DFT results

## Cu4Ge [I4/m, #87]
linear response in r²SCAN results
electron-phonon mass enhancement parameter λ: 0.29

## CoHoGe3 [Cmmm, #65]
linear response in r²SCAN results
electron-phonon mass enhancement parameter λ: 0.65

## Mg3B4O [R-3m, #166], spin-orbit: if heavy
linear response in r²SCAN results
electron-phonon mass enhancement parameter λ: 0.71